r2SCAN+rVV10 gives Fr₂USe₄ [I4/mmm] a convex hull distance ΔE_hull of 22 meV atom⁻¹, a ρ of 6.23 g/cc and a formation energy with SOC of -1.353 eV/atom.

r2SCAN gives LiY₂AgS₄ [P2/m] a convex hull distance ΔE_hull of 20 meV atom⁻¹, a cohesive energy per atom of 4.89 eV/atom and a ρ of 4.15 g/cc.

r2SCAN gives KOCN [Ima2] a convex hull distance ΔE_hull of 53 meV atom⁻¹, a cohesive energy per atom of 5.11 eV/atom and a ρ of 2.11 g/cc.

r2SCAN+rVV10 gives C₁₆H₁₆N₂O₁₀Zn [P1] a convex hull distance ΔE_hull of 187 meV atom⁻¹, a cohesive energy per atom of 4.99 eV/atom and a ρ of 1.87 g/cc.

r2SCAN+rVV10 predicts that Ba3OSe2 [C2/c] has a convex hull distance ΔE_hull of 71 meV atom⁻¹, a cohesive energy per atom of 4.96 eV/atom and a ρ of 5.00 g/cc.

r2SCAN+rVV10 predicts that AgAuF₄ [Immm] has a convex hull distance ΔE_hull of 131 meV atom⁻¹, a cohesive energy per atom of 2.92 eV/atom, a ρ of 6.79 g/cc and a formation energy with SOC of -1.179 eV/atom.

r2SCAN+rVV10 predicts that Cd₄MnS₅ [R3m] has a convex hull distance ΔE_hull of 13 meV atom⁻¹, a cohesive energy per atom of 3.25 eV/atom and a ρ of 4.55 g/cc.

r2SCAN+rVV10 gives KLiPa₂S₆ [R3] a convex hull distance ΔE_hull of 73 meV atom⁻¹, a cohesive energy per atom of 5.16 eV/atom, a ρ of 4.56 g/cc and a formation energy with SOC of -1.695 eV/atom.